First-principles data

| compound | space group | method | result |
|---|---|---|---|
| Ge-I | - | DFT (r2SCAN) | cell volume V (8 atoms) 183.2 Å³ |
| cubic K2TeCl6 | Fm-3m | r2SCAN+rVV10 | cell volume V 1010 Å³; number of formula units Z 4 |
| KAsTe₂ | R3m | DFT (r2SCAN) | volume of the conventional unit cell (hexagonal axes, Z = 3) 389.7 Å³ |
| chalcopyrite CdGeAs₂ | I4̄2d | DFT (r2SCAN) | conventional cell volume (16 atoms) 404.2 Å³; volume per atom 25.26 Å³ |
| MgGa₄O₇ | C2/c | DFT (r2SCAN) | unit cell volume 589.0 Å³; number of formula units Z 4 |
| K₂NaBiF₆ | P4/mmm | PET-OMAD-S (machine-learned potential) | unit cell volume (Z = 1) 187.1 Å³ |
| C₆H₈B₂Te₄ | P1̄ | r2SCAN+D3(BJ) | cell volume 330.6 Å³; number of formula units Z 1 |
| BaSrPBr | R3m | DFT (r2SCAN) | unit cell volume (hexagonal axes) 416.5 Å³; number of atoms in the cell 12 |
| TiTaMn₂ | Fm3̄m | DFT (r2SCAN) | unit cell volume 218.1 Å³; number of formula units Z 4 |
| Cu₄Ag₃In₃Sn₂ | Cm | DFT (r2SCAN) | volume of the unit cell (Z = 2) 473.7 Å³ |
| TaBSe | Cmcm | r2SCAN+rVV10 | conventional cell volume 177.2 Å³; number of formula units Z 4; volume per atom 14.77 Å³ |
| BaPdIn₂ | Cmcm | DFT (r2SCAN) | volume of the conventional unit cell 437.1 Å³; number of formula units Z 4 |
| La3Rh2In3 | P-62m | TM | unit-cell volume (Z = 1) 200.0 Å³; volume per atom 25.00 Å³ |
| Ba5Ga2Sn5 | C2/m | DFT (r2SCAN) | volume of the unit cell (24 atoms) 869.8 Å³; volume per atom 36.24 Å³ |
| TaNbMo₂C₂ | P3m1 | DFT (r2SCAN) | cell volume (6 atoms) 79.47 Å³ |
| CaC2-type KO₂ | - | hybrid DFT (HSE06) | volume of the conventional unit cell 109.1 Å³; number of formula units Z 2; volume per atom 18.18 Å³ |